chalcostibite CuSbS<sub>2</sub> (space group Pnma), uniaxial strain ∥ [010]: -2.4% by HSE06 hybrid DFT → longest Cu–neighbour distance in the first coordination sphere 2.327 Å, average lateral strain 0.706 %